First-principles data

r2SCAN+rVV10 gives Ge2HfNi2Si2Zr3 (Cm) (under an applied pressure of 10 GPa) a near-Fermi-level density of states (DOS, window half-width ≈ 0.2 eV) of 0.526 states/eV per atom.
r²SCAN gives C2CoY (Cc) a mean atomic volume of 12.0 Å^3/atom.
r²SCAN predicts that AgIrSr5 (C2/c) has a DOS(EF) of 0.56 per eV per atom.
HSE06 predicts that C2HfTa (R-3m) has a calculated energy band gap of 0.00 eV.
HISS gives the (100) surface plane of Al3CoRu2 (P4/nmm) (slab thickness = 6.2 Å) a near-Fermi-level density of states (DOS, window half-width ≈ 0.2 eV) of 0.259 states/eV per atom, a spin polarisation in the vicinity of the Fermi level of 24.18 % and a largest on-site spin moment of 1.783 μB.
PET-MAD-S 1.6 (machine-learned potential) gives Ta5Ti2 (R-3m) (uniaxially strained by +1% along [11-20]) a ΔE vs. the undeformed cell of 0.385 meV/atom and a uniaxial stress σ (positive in tension) of 0.655 GPa.
r2SCAN+U predicts that Ca2ZrWO6 (P21/c) has an enthalpy of formation of -3.14 eV/atom.
r²SCAN gives O5SiSnSr (C2/c) a high-frequency relative permittivity of 3.22, an ionic permittivity of 8.89, a refractive index n of 1.79, a Δn of 0.046, a reflectance in the transparent region below the gap of 0.081 and an electronic polarizability αe of 10.5 Å³ per formula unit.
HSE06 predicts that Lu vacancy in NaLuS2 (R-3m) (remark: further charges may be stable) has a (+2/+1) level relative to the valence band maximum of 0.06 eV, a (+2/+1) level's depth below the conduction band minimum of 3.22 eV, a (+1/-1) level relative to the valence band maximum of 1.13 eV, a (+1/-1) level's depth below the conduction band minimum of 2.15 eV, a (-1/-3) level relative to the valence band maximum of 1.37 eV and a (-1/-3) level's depth below the conduction band minimum of 1.91 eV.
r2SCAN+SOC predicts that CdMgTe4Zn2 (I-42m) has an undoped a-axis Seebeck coefficient at 900 K of -566 uV/K and a Sc (undoped, 900 K) of -531 uV/K.
r2SCAN+rVV10 gives La3Se5 (P63/mcm) a DOS(EF) of 0.058 per eV per atom.
r2SCAN+SOC predicts that PRhZr (Pnma) (remark: The undoped crystal's own electrons and holes change the coefficient by 10 μV/K or more up to 10²¹ per cm³ at 300 K, up to 10²¹ at 600 K and up to 10²¹ at 900 K, and the second set's often at heavier doping and lower temperature too. Those values, of which some even have their sign reversed, hang on the overlap, and on giving electrons and holes the same relaxation time. r2SCAN can close a real gap. HSE06 gives these bands no gap) has an intrinsic Seebeck coefficient at 300 K of 23 uV/K, an intrinsic Seebeck coefficient at 600 K of 0 uV/K and an intrinsic Seebeck coefficient at 900 K of -11 uV/K.
PBEsol gives In2Ni3PdZr2 (P-4m2) a mean atomic volume of 15.7 Å^3/atom.
r2SCAN+rVV10 gives amorphous As22Se49S29 (remark: a learned potential made the glass) a density ρ of 3.68 g/cm3.
r²SCAN gives Ca2MoO5 (C2) a distance to the convex hull of 71 meV/atom, an E_coh of 5.80 eV/atom and a density ρ of 3.54 g/cm3.
PBEsol gives Sb incorporated on the Te sublattice (next to 1 Be and 3 Zn) in Be2HgTe4Zn (P3m1) (on 1 of 16 sublattice sites) a substitution energy E_sub of 1.10 eV.